Computed values

[r2SCAN] monoclinic Sr2CaNpO6 [P21/c, monoclinic]: magnetization = 0.077 T
[r²SCAN+U] triclinic Na3V(SO4)3 [P-1, triclinic]: magnetization = 0.099 T
[r2SCAN] V4Cr3Ir [P4/mmm]: magnetization = 0.076 T, Fermi-level spin polarization = -47 %
[r2SCAN] orthorhombic Zr6Fe2Ga [Immm, orthorhombic]: magnetization = 0.027 T, Fermi-level spin polarization = 22 %
[r²SCAN+U+rVV10] monoclinic CuSiF6·4H2O [P21/c, monoclinic]: magnetization = 0.068 T
[r²SCAN+U+rVV10] Cu2FeBr6 [C2/c]: magnetization = 0.047 T, Fermi-level spin polarization = -100 %
[r2SCAN] rhombohedral K2AcNp3O12 [R-3m, rhombohedral]: magnetization = 0.075 T, Fermi-level spin polarization = 100 %
[r²SCAN+rVV10] trigonal PbEu3I8 [P3m1, trigonal]: magnetization = 0.47 T